* HfSc2Zn6 (P6/mmm, hexagonal): DFT-r2SCAN imaginary part of the dielectric constant due to interband transitions at 0.5 eV 50, imaginary part of the dielectric constant due to interband transitions at 0.75 eV 20, imaginary part of the dielectric constant due to interband transitions at 1 eV 24, imaginary part of the dielectric constant due to interband transitions at 1.25 eV 26, imaginary part of the dielectric constant due to interband transitions at 1.5 eV 21, imaginary part of the dielectric constant due to interband transitions at 2 eV 12
* CoGaHf (P-62m, hexagonal): DFT-r2SCAN electronic density of states at the Fermi level N(EF) 0.58 per eV per atom